Calculated properties

Zn3HgS3Se (Amm2) / Stillinger-Weber (force field) / conventional cell volume (16 atoms): 350.2 Å³ / volume per atom: 21.89 Å³
LiReC (F-43m) / r2SCAN / conventional cell volume: 118.6 Å³ / number of formula units Z: 4
Pt2Au (Fd-3m) / EAM (force field) / conventional cell volume (Z = 8): 393.0 Å³
Mn2Fe3Pt5 (P4/mmm) / MACE-MPA-0 (machine-learned potential) (remark: not the ground state) / conventional cell volume (Z = 1): 143.8 Å³ / volume per atom: 14.38 Å³
Ta16AgAu (C2/m) / PBEsol / conventional cell volume (36 atoms): 631.9 Å³
CsTlSnCl6 (F-43m) / PET-OMat-S (machine-learned potential) / conventional cell volume (Z = 4): 1164 Å³
HgIn2S4 (P-42c) / r2SCAN / conventional cell volume: 364.1 Å³ / number of atoms in the cell: 14
GaAlSb2 (P-4m2) / PBEsol / conventional cell volume: 115.9 Å³ / number of atoms in the cell: 4 / volume per atom: 28.98 Å³
tetragonal CsAuI3 perovskite (I4/mmm) / PBEsol / conventional cell volume: 791.2 Å³ / number of atoms in the cell: 20
ScVF6 (Fm-3m) / PBEsol / conventional cell volume (Z = 4): 485.0 Å³ / volume per atom: 15.16 Å³
Lu2SSe2 (C2) / r2SCAN / conventional cell volume: 526.0 Å³ / number of formula units Z: 4 / volume per atom: 26.30 Å³
In4AsPSb2 (I-4) / SOGGA / conventional cell volume: 481.7 Å³ / number of formula units Z: 2